At the MACE-MPA-0 (machine-learned potential) level, SiO2 in P1 shows a cell volume (12 atoms) of 210.5 Å³.
At the HSE06 level, SiGeO4 in I-4 shows a cell volume V of 190.1 Å³ and a number of atoms in the cell of 12.
At the PBEsol level, BaMn2N3 in Cmcm shows a unit-cell volume of 350.3 Å³ and a number of atoms in the cell of 24.
At the r2SCAN level, Th3CeO8 in #217 shows a unit cell volume of 1378 Å³ and a number of atoms in the cell of 96.
At the r2SCAN+rVV10 level, Sc16CsTe20 in #10 shows a conventional cell volume of 1083 Å³ and a number of formula units Z of 1.
At the PET-MAD-S 1.6 (machine-learned potential) level, WVNb in #74 shows a unit cell volume of 195.9 Å³, a number of atoms in the cell of 12 and a volume per atom of 16.32 Å³.
At the r2SCAN+rVV10 level, Ga4In4Zn5S17 in #82 shows a cell volume V of 1315 Å³ and a number of formula units Z of 2.
At the r2SCAN level, Sn2MgLi6 in #164 shows a cell volume V of 160.9 Å³ and a number of atoms in the cell of 9.
According to PBE, ZrMnFe in Cm has a unit-cell volume (24 atoms) of 343.7 Å³ and a volume per atom of 14.32 Å³.
At the PBEsol level, In5As3Sb2 in #119 shows a unit cell volume of 614.5 Å³ and a number of atoms in the cell of 20.
According to PBE, TiMoN in P21/c has a unit cell volume of 146.8 Å³ and a number of atoms in the cell of 12.
At the r2SCAN+D3(BJ) level, CdMg2Cl6 in #12 shows a volume of the conventional unit cell of 411.8 Å³ and a number of formula units Z of 2.
According to AM05, CdMgSSe in #186 has a unit cell volume (8 atoms) of 204.9 Å³ and a volume per atom of 25.61 Å³.
At the r2SCAN level, HgBi2Na4O8 in #3 shows a unit cell volume of 213.3 Å³, a number of atoms in the cell of 15 and a volume per atom of 14.22 Å³.
At the r2SCAN level, RuAs4 in P21/c shows a cell volume V (Z = 6) of 579.0 Å³.
According to r2SCAN+rVV10, BiLiSb2 in #123 has a unit-cell volume of 105.4 Å³ and a number of atoms in the cell of 4.
According to PBEsol, Ag3Ca3As2Sb in #189 has a volume of the conventional unit cell (9 atoms) of 194.8 Å³.
At the r2SCAN level, Li2MgPb3 in Cmmm shows a unit cell volume of 283.0 Å³ and a number of atoms in the cell of 12.
At the r2SCAN level, GaKO2 in #46 shows a volume of the unit cell of 245.9 Å³ and a number of atoms in the cell of 16.
According to CHGNet 0.3.0 (machine-learned potential), CsCl-type RhTi has a cell volume V (2 atoms) of 30.07 Å³ and a volume per atom of 15.04 Å³.
According to HSE06, Ni2Fe3 in #166 has a unit cell volume (hexagonal axes, 15 atoms) of 182.3 Å³.
According to r2SCAN+rVV10, SnCaTeO6 in #163 has a unit cell volume (Z = 2) of 238.5 Å³.
According to r2SCAN+rVV10, HgAsP in #5 has a unit cell volume (12 atoms) of 270.4 Å³.
At the r2SCAN level, Au3Rh2Ti3 in #189 shows a volume of the conventional unit cell of 128.7 Å³ and a number of formula units Z of 1.